{"formula": "Ag₂AlInTe₄", "sg": "I4̄, #82", "case": "temperature: 600, bands: hse06, carriers: holes, doping: 19", "xc": "AMSET without the carriers' screening of phonons (r2SCAN's bands fitted to HSE06's, with spin-orbit coupling)", "Seebeck coefficient calculated with AMSET at 600 K and a hole concentration of 10¹⁹ cm⁻³ [μV K⁻¹]": 382, "AMSET power factor S²σ at optimal hole doping at 600 K [μW/(cm K²)]": 14.8, "peak thermoelectric power factor (PF) for holes along the most favorable axis calculated with AMSET at 600 K [μW/(cm K²)]": 14.9, "thermoelectric power factor (PF) anisotropy ratio, best/worst axis, with hole doping optimized for the best axis (AMSET, T = 600 K)": 1.0, "peak p-type ZT at 600 K with an assumed lattice thermal conductivity": 0.59}
{"formula": "CuHg2AlS4", "sg": "I-4", "case": "temperature: 600, bands: hse06, carriers: holes, doping: 19", "xc": "AMSET without the carriers' screening of phonons (r2SCAN's bands fitted to HSE06's, with spin-orbit coupling)", "Seebeck coefficient calculated with AMSET at 600 K and a hole concentration of 10¹⁹ cm⁻³ [μV K⁻¹]": 517, "AMSET power factor S²σ at optimal hole doping at 600 K [μW/(cm K²)]": 12.8, "peak thermoelectric power factor (PF) for holes along the most favorable axis calculated with AMSET at 600 K [μW/(cm K²)]": 13.3, "thermoelectric power factor (PF) anisotropy ratio, best/worst axis, with hole doping optimized for the best axis (AMSET, T = 600 K)": 1.1, "peak p-type ZT at 600 K with an assumed lattice thermal conductivity": 0.56}
{"formula": "NaIn5Te8", "sg": "I-4m2", "case": "temperature: 600, bands: hse06, carriers: holes, doping: 19", "xc": "AMSET without the carriers' screening of phonons (r2SCAN's bands fitted to HSE06's, with spin-orbit coupling)", "Seebeck coefficient calculated with AMSET at 600 K and a hole concentration of 10¹⁹ cm⁻³ [μV K⁻¹]": 414, "AMSET power factor S²σ at optimal hole doping at 600 K [μW/(cm K²)]": 3.8, "peak thermoelectric power factor (PF) for holes along the most favorable axis calculated with AMSET at 600 K [μW/(cm K²)]": 4.8, "thermoelectric power factor (PF) anisotropy ratio, best/worst axis, with hole doping optimized for the best axis (AMSET, T = 600 K)": 2.9, "peak p-type ZT at 600 K with an assumed lattice thermal conductivity": 0.20}
{"formula": "AuAlSnTe4", "sg": "I-4", "case": "temperature: 600, bands: hse06, carriers: holes, doping: 19", "xc": "AMSET without the carriers' screening of phonons (r2SCAN's bands fitted to HSE06's, with spin-orbit coupling)", "Seebeck coefficient calculated with AMSET at 600 K and a hole concentration of 10¹⁹ cm⁻³ [μV K⁻¹]": 243}